Calculated properties

PbBi2Te2Se2 [R-3m] by r2SCAN+rVV10 -> distance to the next valence band 0.79 eV
tetragonal CsRbNa2S2 [P4mm, No. 99] by M06-SX -> volume 29.4 Å³ per atom
Si(100) on a BeAl2O4(101) substrate by r2SCAN+rVV10 -> work of separation 1.52 J/m², shortest distance across 1.72 Å, interface dipole 1.41 eV
amorphous Si33.33O66.67, Sr-on-Si substitution, mean over sites by r²SCAN (remark: the same calculation in HSE06 failed its lab check; a learned potential made the glass) -> transition level above valence band (0/-1) 2.67 eV, transition level above valence band (-1/-2) 3.14 eV, transition level above valence band (0/-2) 2.90 eV
amorphous Ga8Ge14Te78 by r2SCAN+rVV10 (remark: a learned potential made the glass; this method failed its lab check; its conductivities tend to be low) -> Allen-Feldman thermal conductivity (100 K) 0.122 W/(m K), Allen-Feldman thermal conductivity (150 K) 0.126 W/(m K), Allen-Feldman thermal conductivity (200 K) 0.127 W/(m K), Allen-Feldman thermal conductivity (250 K) 0.128 W/(m K), Allen-Feldman thermal conductivity (400 K) 0.129 W/(m K), Allen-Feldman thermal conductivity (500 K) 0.129 W/(m K)
cubic Zr3Ni3As4 [I-43d, No. 220] by r2SCAN shifted to the HSE06 gap -> refractive index at long wavelengths 4.80, electronic permittivity 23.1, refractive index at 589 nm 4.98, onset of direct absorption at 1 per μm 1.27 eV, theoretical onset above band gap 0.17 eV, onset of direct absorption at 10 per μm 1.55 eV
rhombohedral RhPt3Al4 [R3, No. 146], Ir-on-Pt substitution, 1 in 12 by rev-vdW-DF2 (remark: doubtful: it includes the strain energy of another functional's geometry) -> substitution energy 0.54 eV
cubic LiNbFeAl [F-43m, No. 216] by r²SCAN -> shear modulus 90 GPa, Young's modulus 217 GPa
Al1.875As0.125O3 [R-3c, No. 167], random mixed crystal by r²SCAN (remark: The semilocal gap was 0.10 eV narrower at other k-points than at the end members' valleys, so the gap is too wide by about that) -> formation energy -3.11 eV per atom
Sc2Rh3O8 [C2/m] by r²SCAN -> electrons per atom (filled shells, Sc 3d) 1.1, band centre from the Fermi level (filled shells, Sc 3d) -4.28 eV, electrons per atom (filled shells, Rh 4d) 7.2, band centre from the Fermi level (filled shells, Rh 4d) -2.86 eV, electrons per atom (filled shells, O 2p) 4.9, band centre from the Fermi level (filled shells, O 2p) -4.39 eV
R-3 Mo3Te4(11-20) on I41/amd YSi2(001) by r2SCAN+rVV10 -> work of separation 0.93 J/m², shortest distance across 2.59 Å, contact potential 0.67 eV
Ba5ScTi4O15 [Cm] by r²SCAN -> electrons per atom (filled shells, O 2p) 5.1, band centre from the Fermi level (filled shells, O 2p) -1.81 eV